Computed values

Crystal & Space group & Theory & Volume of the unit cell (10 atoms) [Å³] & Volume per atom [Å³] \\
\hline
La1 Pd2 Si2 & I4/mmm & DFT (PBE) & 184.8 & 18.48 \\